With DFT-r2SCAN, we obtain for tetragonal Fe2Rh3Pd in P4/mmm a theoretical band gap of 0.00 eV.